DFT results

## La₂Rh₃Au (No. 166)
r2SCAN results
number of electrons in occupied 5d states per La atom: 2.2
centroid of the occupied La 5d PDOS (EF = 0): -2.80 eV
number of electrons in occupied 4f states per La atom: 0.2
centroid of the occupied La 4f PDOS (EF = 0): -1.97 eV
number of electrons in occupied 4d states per Rh atom: 8.3
centroid of the occupied Rh 4d PDOS (EF = 0): -2.28 eV

## Ac₃Pt₄Si₂ (No. 12)
r2SCAN results
number of electrons in occupied 6d states per Ac atom: 2.1
centroid of the occupied Ac 6d PDOS (EF = 0): -3.00 eV
number of electrons in occupied 5f states per Ac atom: 0.4
centroid of the occupied Ac 5f PDOS (EF = 0): -2.85 eV
number of electrons in occupied 5d states per Pt atom: 8.9
centroid of the occupied Pt 5d PDOS (EF = 0): -3.45 eV

## K2LaAtO6 (Fm-3m)
r2SCAN results
number of electrons in occupied 3p states per K atom: 6.0
potassium 3p band centre (filled states only, valence band top at zero): -11.66 eV
number of electrons in occupied 5d states per La atom: 1.3
lanthanum 5d band centre (filled states only, valence band top at zero): -2.48 eV
number of electrons in occupied 4f states per La atom: 0.3
lanthanum 4f band centre (filled states only, valence band top at zero): -1.50 eV

## C₁₂H₇CuF₅N (No. 2)
r2SCAN+rVV10 results
number of electrons in occupied 2p states per C atom: 2.5
carbon 2p band centre (filled states only, valence band top at zero): -5.78 eV
number of electrons in occupied 2p states per F atom: 5.0
fluorine 2p band centre (filled states only, valence band top at zero): -7.01 eV

## MoMnInC (P-3m1)
r2SCAN results
number of electrons in occupied 4d states per Mo atom: 5.2
centroid of the occupied Mo 4d PDOS (EF = 0): -3.38 eV
number of electrons in occupied 3d states per Mn atom: 5.6
centroid of the occupied Mn 3d PDOS (EF = 0): -2.87 eV
number of electrons in occupied 5s states per In atom: 1.1
centroid of the occupied In 5s PDOS (EF = 0): -6.46 eV

## Ni₂Ru₃Rh₆ (No. 2)
r2SCAN results
number of electrons in occupied 3d states per Ni atom: 8.7
centroid of the occupied Ni 3d PDOS (EF = 0): -1.96 eV
number of electrons in occupied 4d states per Ru atom: 7.1
centroid of the occupied Ru 4d PDOS (EF = 0): -3.23 eV
number of electrons in occupied 4d states per Rh atom: 8.2
centroid of the occupied Rh 4d PDOS (EF = 0): -3.21 eV

## CsAcF₄ (No. 123)
r2SCAN results
number of electrons in occupied 2p states per F atom: 5.6
fluorine 2p band centre (filled states only, valence band top at zero): -0.83 eV

## Er2Te4SO14 (P-1)
r2SCAN results
number of electrons in occupied 5d states per Er atom: 1.1
erbium 5d band centre (filled states only, valence band top at zero): -3.25 eV
number of electrons in occupied 5s states per Te atom: 1.4
tellurium 5s band centre (filled states only, valence band top at zero): -7.88 eV
number of electrons in occupied 5p states per Te atom: 1.9
tellurium 5p band centre (filled states only, valence band top at zero): -4.09 eV